{"compound": "trigonal BaY3Al8", "space_group": "P3m1, no. 156", "method": "r2SCAN", "DOS near EF (about ±0.4 eV) [states/eV per atom]": 0.506}
{"compound": "monoclinic La2AuZnAg2", "space_group": "Cm, no. 8", "method": "r2SCAN+SOC", "DOS near EF (about ±0.4 eV) [states/eV per atom]": 0.687}
{"compound": "YHfIr2", "space_group": "P4/mmm", "method": "HSEsol", "DOS near EF (about ±0.4 eV) [states/eV per atom]": 0.434}
{"compound": "La2CuZn4Al3", "space_group": "P-4m2", "system": "Cd substituting for Al (4-fold site), 16.7% Cd", "method": "mBEEF", "DOS near EF (about ±0.4 eV) [states/eV per atom]": 0.495}
{"compound": "Ta5VSi2", "space_group": "P-4m2", "method": "PBEsol", "DOS near EF (about ±0.4 eV) [states/eV per atom]": 1.004, "modulus of rigidity (Hill average) [GPa]": 81.39, "VRH Young's modulus [GPa]": 216.1, "frequency of the highest optical mode at Γ in the computed cell [cm⁻¹]": 295.9, "VRH Poisson's ratio": 0.327, "longitudinal wave velocity of the polycrystalline aggregate [km s⁻¹]": 4.876}
{"compound": "monoclinic TiV2SnS8", "space_group": "P2/m, no. 10", "method": "mTASK", "DOS near EF (about ±0.4 eV) [states/eV per atom]": 0.289, "spin polarisation near the Fermi level [%]": 84.26, "largest local spin magnetic moment μ_spin [μ_B]": 1.614}
{"compound": "tetragonal Zr4NiGa", "space_group": "P4/mcc, no. 124", "system": "at 6 GPa", "method": "LAK", "DOS near EF (about ±0.4 eV) [states/eV per atom]": 1.112}
{"compound": "CrCu4", "space_group": "C2/m", "method": "PBEsol", "DOS near EF (about ±0.4 eV) [states/eV per atom]": 0.659, "frequency of the highest optical mode at Γ in the computed cell [cm⁻¹]": 278.5}
{"compound": "monoclinic Pd2Co2Ni2SiGe2", "space_group": "Pm, no. 6", "method": "SOGGA", "DOS near EF (about ±0.4 eV) [states/eV per atom]": 0.806, "spin polarisation near the Fermi level [%]": -21.39, "largest local spin magnetic moment μ_spin [μ_B]": 0.603, "E_mix (ref. Pd2Co2Ni2Ge3 and Pd2Co2Ni2Si3, both Amm2) [meV per atom]": 5.105}
{"compound": "Ti3Mn5In", "space_group": "Imm2", "method": "BEEF-vdW", "DOS near EF (about ±0.4 eV) [states/eV per atom]": 0.961}
{"compound": "trigonal UV2O6", "space_group": "P-31m, no. 162", "system": "Ga incorporated on the vanadium sublattice, 1 in 6", "method": "PBEsol", "remark": "doubtful", "DOS near EF (about ±0.4 eV) [states/eV per atom]": 0.676, "spin polarisation near the Fermi level [%]": 87.75}
{"compound": "triclinic Hf3Ta4C7", "space_group": "P-1, no. 2", "method": "HSEsol", "DOS near EF (about ±0.4 eV) [states/eV per atom]": 0.225}